## Ir5ZnGa4 (space group P4/mmm), 193Ir Mössbauer spectrum
r²SCAN results
average Mössbauer isomer shift (IS) referenced to iridium metal: -1.24 mm/s

## Zn6CuIr5 (space group Cmmm), 193Ir Mössbauer spectroscopy
r²SCAN results
average Mössbauer isomer shift (IS) referenced to iridium metal: -1.13 mm/s